Calculated properties

DFT (PBE) predicts that Al4P2NSb [No. 25] has a unit cell volume (Z = 1) of 154.7 Å³ and a volume per atom of 19.34 Å³.
DFT-LDA predicts that SnNiCo2 [No. 123] (remark: doubtful: it relaxed to a cell whose proportions differ from the given one's by over 8%) has a volume of the unit cell of 48.13 Å³ and a number of atoms in the cell of 4.